Simulation summary

With PET-OMAD-S (machine-learned potential), we obtain for SrPb2Se3 [Immm] a formation energy of -1.04 eV/atom.

Calculations on a (110) slab of Li1 O4 Si1 Ti1 [P4₁22, #91] with r2SCAN yield a surface ionization energy of 3.83 eV.